DFT results

With DFT (r2SCAN), we obtain for Ca2AgGa6Sn (space group P-4m2) a density of 5.79 g/cm³.
Calculations on As1 Rh1 S1 (space group No. 29) with HSE06 with spin–orbit coupling yield a undoped Seebeck coefficient (900 K) of 320 μV/K.
With r²SCAN with spin–orbit coupling, we obtain for Bi3 Fe1 Pd12 (space group No. 123) a spin magnetisation of 0.18 T.
Calculations on CdMg4O5 (space group I-4) with DFT (r2SCAN) (remark: doubtful) yield a hole mass (harmonic mean over directions) of 3.872 m_e.
With r²SCAN+U+rVV10 shifted to the HSE06 gap, we obtain for Br6 Mn1 Na1 Np1 (space group No. 163) a refractive index at 589 nm (across c) of 1.85 and a refractive index at 589 nm (along c) of 1.81.
With DFT-PBEsol, we obtain for the (0 1 0) Co1 Ni5 Pt6 surface (space group No. 65) (thickness t = 17.1 Å) a work function of 5.40 eV.
Calculations on the (2 0 -1) Au2 Ir1 Mg8 surface (space group No. 12) (Mg-terminated, with Au beneath) with DFT (r2SCAN) yield a work function of 3.42 eV.
Calculations on Ge1 Ni2 Pt1 (space group No. 63) with DFT (r2SCAN) yield a colour CIELAB (L*) of 79, a colour CIELAB (a*) of 2, a colour CIELAB (b*) of 7 and a colour CIELAB (C*) of 7.